DFT results

crystal  space group  method  result
BiTlRb2F6  P21/c  r2SCAN  field gradient Vzz (Rb) -2.98 ×10²¹ V/m²; field gradient's asymmetry (Rb) 0.90; quadrupole coupling size (Rb) 9.63 MHz; highest NQR line (Rb) 5.42 MHz; field gradient Vzz (Tl) -3.94 ×10²¹ V/m²; field gradient's asymmetry (Tl) 0.45
Ag3CsBr6  P1  r2SCAN+rVV10  field gradient Vzz (Cs) 4.71 ×10²¹ V/m²; field gradient's asymmetry (Cs) 0.51; quadrupole coupling size (Cs) 0.391 MHz; highest NQR line (Cs) 0.082 MHz
TcHBrCl6  P1  r2SCAN+rVV10  field gradient Vzz (Tc) 6.40 ×10²¹ V/m²; field gradient's asymmetry (Tc) 0.05; quadrupole coupling size (Tc) 20.0 MHz; highest NQR line (Tc) 3.33 MHz; field gradient Vzz (H) 1.05 ×10²¹ V/m²; field gradient's asymmetry (H) 0.16
IrTlH2Cl8  P-1  r2SCAN+rVV10  field gradient Vzz (Tl) -17.7 ×10²¹ V/m²; field gradient Vzz (H) 0.62 ×10²¹ V/m²; field gradient's asymmetry (H) 0.26; quadrupole coupling size (H) 0.043 MHz; highest NQR line (H) 0.035 MHz